DFT results

According to r2SCAN+rVV10 shifted to the HSE06 gap, zirconium(IV) chloride (ZrCl<sub>4</sub>) [P2/c, No. 13] has a long-wavelength refractive index of 1.90, an optical dielectric constant of 3.62, an optical constant n at 589 nm of 1.95, a birefringence Δn at long wavelengths of 0.089, a double refraction for 589 nm light of 0.103 and an Abbe's number of 24.
According to r2SCAN+rVV10 shifted to the HSE06 gap, C<sub>12</sub>H<sub>4</sub>B<sub>2</sub>Br<sub>2</sub>Cl<sub>4</sub> [C2/c, No. 15] has a long-wavelength refractive index of 2.01, an optical dielectric constant of 4.04, an optical constant n at 589 nm of 2.15, a birefringence Δn at long wavelengths of 0.359, a double refraction for 589 nm light of 0.451 and a direct-transition absorption onset at α = 1 × 10⁴ cm⁻¹ of 3.22 eV.
According to r2SCAN+rVV10 shifted to the HSE06 gap, RbTl<sub>2</sub>SF [P2<sub>1</sub>/m, No. 11] has a long-wavelength refractive index of 2.47, an optical dielectric constant of 6.12, an optical constant n at 589 nm of 2.82, a birefringence Δn at long wavelengths of 0.327, a double refraction for 589 nm light of 0.502 and a direct-transition absorption onset at α = 1 × 10⁴ cm⁻¹ of 2.52 eV.
At the r2SCAN+rVV10 shifted to the HSE06 gap level, AgBi<sub>3</sub>Se<sub>5</sub> [C2/m, No. 12] shows a long-wavelength refractive index of 4.12, an optical dielectric constant of 17.0, an optical constant n at 589 nm of 5.70, a birefringence Δn at long wavelengths of 0.283, a double refraction for 589 nm light of 0.927 and a direct-transition absorption onset at α = 1 × 10⁴ cm⁻¹ of 1.25 eV.
According to r2SCAN+rVV10 shifted to the HSE06 gap, RbMnTiSe3 [P21/m] has a long-wavelength refractive index of 2.62, an optical dielectric constant of 6.88, an optical constant n at 589 nm of 3.22, a birefringence Δn at long wavelengths of 0.403, a double refraction for 589 nm light of 1.166 and a direct-transition absorption onset at α = 1 × 10⁴ cm⁻¹ of 1.82 eV.
At the r2SCAN shifted to the HSE06 gap level, Ba<sub>2</sub>CaCu<sub>3</sub>F<sub>14</sub> [C2/c, No. 15] shows a long-wavelength refractive index of 1.86, an optical dielectric constant of 3.46, an optical constant n at 589 nm of 3.39, a birefringence Δn at long wavelengths of 0.357, a double refraction for 589 nm light of 2.605 and a direct-transition absorption onset at α = 1 × 10⁴ cm⁻¹ of 2.05 eV.
According to r2SCAN+rVV10 shifted to the HSE06 gap, C<sub>7</sub>H<sub>8</sub>BrNO [P-1, No. 2] has a long-wavelength refractive index of 1.76, an optical dielectric constant of 3.10, an optical constant n at 589 nm of 1.81, a birefringence Δn at long wavelengths of 0.284, a double refraction for 589 nm light of 0.315 and an Abbe's number of 23.
According to r2SCAN shifted to the HSE06 gap + SOC, SrBiSe<sub>3</sub> [C2/m, No. 12] has a long-wavelength refractive index of 3.43, an optical dielectric constant of 11.8, an optical constant n at 589 nm of 3.35, a birefringence Δn at long wavelengths of 0.759, a double refraction for 589 nm light of 2.401 and a direct-transition absorption onset at α = 1 × 10⁴ cm⁻¹ of 1.14 eV.
At the r2SCAN shifted to the HSE06 gap level, YScO<sub>2</sub>S [P4mm, No. 99] shows a long-wavelength refractive index of 2.10, an optical dielectric constant of 4.42, an optical constant n at 589 nm of 2.16, a birefringence Δn at long wavelengths of 0.003, a double refraction for 589 nm light of 0.008 and an Abbe's number of 27.
According to r2SCAN+rVV10 shifted to the HSE06 gap, C17H9Cl2NO3Zn [P-1] has a long-wavelength refractive index of 2.04, an optical dielectric constant of 4.15, an optical constant n at 589 nm of 2.39, a birefringence Δn at long wavelengths of 0.692, a double refraction for 589 nm light of 1.251 and a direct-transition absorption onset at α = 1 × 10⁴ cm⁻¹ of 2.39 eV.
According to r2SCAN+rVV10 shifted to the HSE06 gap, C<sub>16</sub>H<sub>16</sub>N<sub>2</sub>O<sub>2</sub>Pd [P2<sub>1</sub>/c, No. 14] has a long-wavelength refractive index of 1.97, an optical dielectric constant of 3.87, an optical constant n at 589 nm of 2.09, a birefringence Δn at long wavelengths of 0.571, a double refraction for 589 nm light of 0.746 and an Abbe's number of 8.7.
According to r2SCAN+rVV10 shifted to the HSE06 gap, C<sub>5</sub>H<sub>12</sub>Cl<sub>2</sub>N<sub>4</sub>OZn [P-1, No. 2] has a long-wavelength refractive index of 1.66, an optical dielectric constant of 2.74, an optical constant n at 589 nm of 1.68, a birefringence Δn at long wavelengths of 0.154, a double refraction for 589 nm light of 0.165 and an Abbe's number of 43.
At the r2SCAN shifted to the HSE06 gap level, Rb<sub>3</sub>NaTiO<sub>4</sub> [P2<sub>1</sub>/c, No. 14] shows a long-wavelength refractive index of 1.71, an optical dielectric constant of 2.91, an optical constant n at 589 nm of 1.73, a birefringence Δn at long wavelengths of 0.010, a double refraction for 589 nm light of 0.011 and an Abbe's number of 37.
At the r2SCAN shifted to the HSE06 gap + SOC level, RbPbIBr<sub>2</sub> [P4/mbm, No. 127] shows a long-wavelength refractive index of 2.23, an optical dielectric constant of 4.99, an optical constant n at 589 nm of 2.54, a birefringence Δn at long wavelengths of 0.364, a double refraction for 589 nm light of 0.743 and a direct-transition absorption onset at α = 1 × 10⁴ cm⁻¹ of 1.38 eV.
At the r2SCAN+rVV10 shifted to the HSE06 gap level, RbYNiS3 [P21/m] shows a long-wavelength refractive index of 2.38, an optical dielectric constant of 5.67, an optical constant n at 589 nm of 2.87, a birefringence Δn at long wavelengths of 0.703, a double refraction for 589 nm light of 1.667 and a direct-transition absorption onset at α = 1 × 10⁴ cm⁻¹ of 1.98 eV.
At the r2SCAN+rVV10 shifted to the HSE06 gap level, RbAgPuS<sub>3</sub> [Cmcm, No. 63] shows a long-wavelength refractive index of 2.59, an optical dielectric constant of 6.71, an optical constant n at 589 nm of 3.47, a birefringence Δn at long wavelengths of 0.570, a double refraction for 589 nm light of 1.936 and a direct-transition absorption onset at α = 1 × 10⁴ cm⁻¹ of 1.67 eV.
According to r2SCAN+rVV10 shifted to the HSE06 gap, Y<sub>2</sub>NBrCl<sub>2</sub> [C2/m, No. 12] has a long-wavelength refractive index of 1.99, an optical dielectric constant of 3.95, an optical constant n at 589 nm of 2.04, a birefringence Δn at long wavelengths of 0.043, a double refraction for 589 nm light of 0.048 and an Abbe's number of 25.
According to r2SCAN+rVV10 shifted to the HSE06 gap, C<sub>6</sub>H<sub>8</sub>N<sub>2</sub>O<sub>3</sub>S [P2<sub>1</sub>/c, No. 14] has a long-wavelength refractive index of 1.77, an optical dielectric constant of 3.12, an optical constant n at 589 nm of 1.81, a birefringence Δn at long wavelengths of 0.271, a double refraction for 589 nm light of 0.319 and an Abbe's number of 22.
At the r2SCAN shifted to the HSE06 gap level, Ba<sub>2</sub>OF<sub>2</sub> [Ibam, No. 72] shows a long-wavelength refractive index of 1.62, an optical dielectric constant of 2.62, an optical constant n at 589 nm of 1.64, a birefringence Δn at long wavelengths of 0.037, a double refraction for 589 nm light of 0.039 and an Abbe's number of 41.
According to r2SCAN+U shifted to the HSE06 gap, alpha-iron(II) sulfate has a long-wavelength refractive index of 1.70, an optical dielectric constant of 2.89, an optical constant n at 589 nm of 1.72, a birefringence Δn at long wavelengths of 0.015, a double refraction for 589 nm light of 0.015 and an Abbe's number of 54.
According to r2SCAN shifted to the HSE06 gap, Ba<sub>3</sub>Te<sub>2</sub>O<sub>9</sub> [R-3c, No. 167] has a long-wavelength refractive index of 1.89, an optical dielectric constant of 3.56, an optical constant n at 589 nm of 1.92, a birefringence Δn at long wavelengths of 0.026, a double refraction for 589 nm light of 0.026 and an Abbe's number of 43.
According to r2SCAN+U shifted to the HSE06 gap, CsHO10P3V [C2/c] has a long-wavelength refractive index of 1.60, an optical dielectric constant of 2.56, an optical constant n at 589 nm of 1.62, a birefringence Δn at long wavelengths of 0.038, a double refraction for 589 nm light of 0.043 and an Abbe's number of 57.
At the r2SCAN+rVV10 shifted to the HSE06 gap level, C2H3AgN6O2 [P2_1/c] shows a long-wavelength refractive index of 1.89, an optical dielectric constant of 3.56, an optical constant n at 589 nm of 1.94, a birefringence Δn at long wavelengths of 0.445, a double refraction for 589 nm light of 0.504 and an Abbe's number of 21.
According to r2SCAN+rVV10 shifted to the HSE06 gap, Cs<sub>3</sub>Ca<sub>2</sub>CuCl<sub>9</sub> [C2/m, No. 12] has a long-wavelength refractive index of 1.70, an optical dielectric constant of 2.87, an optical constant n at 589 nm of 1.73, a birefringence Δn at long wavelengths of 0.026, a double refraction for 589 nm light of 0.032 and a direct-transition absorption onset at α = 1 × 10⁴ cm⁻¹ of 2.75 eV.
At the r2SCAN shifted to the HSE06 gap + SOC level, Tl2AtBr [R-3m] shows a long-wavelength refractive index of 2.59, an optical dielectric constant of 6.73, an optical constant n at 589 nm of 3.11, a birefringence Δn at long wavelengths of 0.034, a double refraction for 589 nm light of 0.110 and a direct-transition absorption onset at α = 1 × 10⁴ cm⁻¹ of 1.82 eV.
According to r2SCAN+rVV10 shifted to the HSE06 gap, SnAs<sub>2</sub>Te<sub>4</sub> [R-3m, No. 166] has a long-wavelength refractive index of 7.55, an optical dielectric constant of 57.0, an optical constant n at 589 nm of 4.55, a birefringence Δn at long wavelengths of 0.535, a double refraction for 589 nm light of 0.422 and a direct-transition absorption onset at α = 1 × 10⁴ cm⁻¹ of 0.50 eV.
According to r2SCAN shifted to the HSE06 gap, lithium uranate (Li<sub>2</sub>UO<sub>4</sub>) [Pnma, No. 62] has a long-wavelength refractive index of 2.01, an optical dielectric constant of 4.05, an optical constant n at 589 nm of 2.07, a birefringence Δn at long wavelengths of 0.022, a double refraction for 589 nm light of 0.004 and an Abbe's number of 25.
At the r2SCAN shifted to the HSE06 gap level, RbHP<sub>2</sub>O<sub>6</sub> [C2/c, No. 15] shows a long-wavelength refractive index of 1.52, an optical dielectric constant of 2.30, an optical constant n at 589 nm of 1.52, a birefringence Δn at long wavelengths of 0.062, a double refraction for 589 nm light of 0.064 and an Abbe's number of 84.
At the r2SCAN+U shifted to the HSE06 gap level, Cu<sub>2</sub>Mn<sub>3</sub>Sn(PO<sub>4</sub>)<sub>6</sub> [P1, No. 1] shows a long-wavelength refractive index of 1.87, an optical dielectric constant of 3.51, an optical constant n at 589 nm of 2.04, a birefringence Δn at long wavelengths of 0.122, a double refraction for 589 nm light of 0.220 and a direct-transition absorption onset at α = 1 × 10⁴ cm⁻¹ of 2.24 eV.
At the r2SCAN+rVV10 shifted to the HSE06 gap level, CsNaTcO<sub>4</sub> [I-4, No. 82] shows a long-wavelength refractive index of 1.69, an optical dielectric constant of 2.85, an optical constant n at 589 nm of 1.95, a birefringence Δn at long wavelengths of 0.062, a double refraction for 589 nm light of 0.290 and a direct-transition absorption onset at α = 1 × 10⁴ cm⁻¹ of 2.10 eV.
At the r2SCAN+rVV10 shifted to the HSE06 gap level, AgCmTe<sub>2</sub> [P-42<sub>1</sub>m, No. 113] shows a long-wavelength refractive index of 3.11, an optical dielectric constant of 9.70, an optical constant n at 589 nm of 4.01, a birefringence Δn at long wavelengths of 0.075, a double refraction for 589 nm light of 0.135 and a direct-transition absorption onset at α = 1 × 10⁴ cm⁻¹ of 1.92 eV.
According to r2SCAN+rVV10 shifted to the HSE06 gap, Li<sub>2</sub>TlScCl<sub>6</sub> [R-3, No. 148] has a long-wavelength refractive index of 1.76, an optical dielectric constant of 3.11, an optical constant n at 589 nm of 1.80, a birefringence Δn at long wavelengths of 0.036, a double refraction for 589 nm light of 0.041 and an Abbe's number of 30.